Within r2SCAN meta-GGA, Ba3Zn4Al2 in C2/m is found to have a bulk modulus B<sub>0</sub> of 35 GPa.
Within r2SCAN + spin-orbit coupling, BaCoWO6 in C2 is found to have a MAE density of 0.26 MJ/m³ and a MCA energy of 0.21 meV per magnetic atom.
LiTaO3 in Cmcm was studied in r2SCAN meta-GGA (remark: has imaginary modes; without LO-TO splitting), where its top zone-centre optical mode equals 940 cm-1.
Within r2SCAN meta-GGA, Y<sub>6</sub>FeSi<sub>2</sub>S<sub>14</sub> in P3 is found to have a Pugh's ductility index (B/G) of 2.43, a longitudinal elastic wave velocity (v<sub>l</sub>) of 5.38 km/s, a transverse elastic wave velocity v<sub>t</sub> of 2.78 km/s, an average elastic wave velocity v<sub>m</sub> of 3.11 km/s, a Θ<sub>D</sub> of 337 K and a minimum lattice thermal conductivity κ<sub>min</sub> of 0.81 W/m-K.
Within r2SCAN meta-GGA, CePtAl<sub>2</sub> in Cmcm is found to have a mean net atomic charge of Ce from Bader analysis of 1.41 e, a mean net atomic charge of Pt from Bader analysis of -3.86 e and a mean net atomic charge of Al from Bader analysis of 1.23 e.
When NaScS2O8 (β) is measured, the refractive index is 1.569 (single crystal, at 589 nm, greatest principal value). NaScS<sub>2</sub>O<sub>8</sub> in P-3m1 was studied in DFT-LDA, where its minimum optical phonon frequency ω<sub>min</sub> at the Γ point (imaginary modes negative) equals 27.83 cm-1, its average electronic part of the relative permittivity equals 2.953, its n<sub>∞</sub> (orientational average) equals 1.718 and its birefringence Δn (n<sub>e</sub> − n<sub>o</sub>) equals -0.043.
C10H12MnN2O8S2 in P21/c was studied in r2SCAN+rVV10 shifted to the HSE06 gap, where its absorption threshold for vertical transitions at α = 1 μm⁻¹ equals 3.93 eV, its theoretical E<sub>onset</sub> − E<sub>g</sub> equals 0.12 eV, its absorption threshold for vertical transitions at α = 10 μm⁻¹ equals 5.76 eV, its linear absorption coefficient (direct transitions, 589 nm) equals 0.00 per μm and its theoretical maximum power conversion efficiency of a 0.5 μm thick solar cell from direct absorption equals 0.1 %.
Within r2SCAN+rVV10, Rb<sub>4</sub>BeBr<sub>6</sub> in Cm is found to have a theoretical bandgap of 4.47 eV.
Within r2SCAN meta-GGA, BaPd(PO<sub>4</sub>)<sub>2</sub> in C2/m (temperature: 300 K) is found to have a median speed of heat-carrying phonons along the lowest-κ direction of 1.8 km/s.
Within r2SCAN meta-GGA, Ca<sub>3</sub>Rh<sub>4</sub>Ge<sub>4</sub> in I-43m is found to have an absorption cross section per particle volume (C<sub>abs</sub>/V) for a small sphere immersed in water, 400 to 700 nm of 20 μm²/μm³ and an absorption cross section per particle volume (C<sub>abs</sub>/V) for a small sphere immersed in water, 700 to 1350 nm of 8.2 μm²/μm³.
Within HSE06 hybrid DFT, the Se 3d5/2 core level of In<sub>2</sub>Se<sub>3</sub> in P-3m1 is found to have a binding energy below the valence band edge of 52.10 eV.
Within r2SCAN meta-GGA, TiTaMoRu in P4mm is found to have a theoretical electronic band gap E<sub>g</sub> with SOC included of 0.00 eV.
Within SevenNet-l3i5 (machine-learned potential), CoAlGe in P4/nmm is found to have an average volume per atom of 14.4 A^3/atom.
In0.9375Ga0.0625As/In0.25Al0.75As0.4375Sb0.5625 on In0.625Al0.375As(001) was studied in HSE06 + spin-orbit coupling, where its conduction band step from In<sub>0.9375</sub>Ga<sub>0.0625</sub>As to In<sub>0.25</sub>Al<sub>0.75</sub>As<sub>0.4375</sub>Sb<sub>0.5625</sub> equals 1.20 eV, its valence band step from In<sub>0.25</sub>Al<sub>0.75</sub>As<sub>0.4375</sub>Sb<sub>0.5625</sub> to In<sub>0.9375</sub>Ga<sub>0.0625</sub>As equals -0.114 eV, its theoretical E<sub>g</sub>(In<sub>0.9375</sub>Ga<sub>0.0625</sub>As) equals 0.341 eV and its theoretical E<sub>g</sub>(In<sub>0.25</sub>Al<sub>0.75</sub>As<sub>0.4375</sub>Sb<sub>0.5625</sub>) equals 1.43 eV.
Within r2SCAN+rVV10 with HSE06 band edges, Fm-3m MgSe(100) on R-3m KLaS2(10-14) is found to have a valence band step from KLaS<sub>2</sub> to MgSe of 0.92 eV and a conduction band step from KLaS<sub>2</sub> to MgSe of 0.01 eV.
Within r2SCAN meta-GGA, Sc<sub>4</sub>CoNi<sub>2</sub>Pd in R-3m is found to have a site-averaged Co spin moment (incl. induced contributions) of 1.07 μ_B.